First-principles data

crystal  symmetry  functional  remark  result
Ni4GeSi  C2/m  MACE-MPA-0 (machine-learned potential)  -  unit cell volume 274.4 Å³; number of formula units Z 4; volume per atom 11.43 Å³
CoPtPdNi5  P4/mmm  SevenNet-l3i5 (machine-learned potential)  -  unit-cell volume 97.31 Å³; number of atoms in the cell 8
CoNi5Si6  Pmm2  mBEEF  -  unit cell volume 132.9 Å³; number of formula units Z 1; volume per atom 11.08 Å³
CsRbNa2Ti2O6  Amm2  HSE06 hybrid DFT  -  conventional cell volume (24 atoms) 371.3 Å³
Bi14Mo5O36  C2  HSE06 hybrid DFT  -  volume of the conventional unit cell (110 atoms) 1686 Å³
Y2RhZn3  Cm  r2SCAN meta-GGA  -  unit cell volume (12 atoms) 230.2 Å³
LaFeAl2O6  I-42m  PET-OMat-S (machine-learned potential)  not the ground state  volume of the unit cell 206.3 Å³; number of formula units Z 2
Na2BiF6  P42/mnm  r2SCAN meta-GGA  -  unit-cell volume (Z = 2) 278.3 Å³; volume per atom 15.46 Å³